Computed values

When VMoSiC3 (#156) is calculated with DFT-r2SCAN, the density is 5.071 g/cm³, the mean nearest-neighbor separation is 1.922 Å, the a-axis length is 3.143 Å, the unit-cell parameter c is 16.15 Å and the ⟨d⟩ from the V site to its 4 NNs is 1.953 Å.
We ran DFT-r2SCAN on SrZrP2 (#160) and found that its intraband plasma frequency is 1.45 eV, its √⟨v_F²⟩ is 3.99 ×10⁵ m/s, its ρ0λ product is 99.5 ×10⁻¹⁶ Ω m², its smallest intraband plasma frequency is 0.87 eV, its largest principal value of ωp is 1.66 eV and its ρλ along the most favorable axis is 78.3 ×10⁻¹⁶ Ω m².